Simulation summary

PBE gives Cs2S3 (dicesium trisulfide) in #36 a volume of the unit cell (20 atoms) of 737.2 Å³.
PBE+D3(BJ) gives the magnesium tin bromide Mg2SnBr6 in #12 a volume of the unit cell of 519.8 Å³ and a number of formula units Z of 2.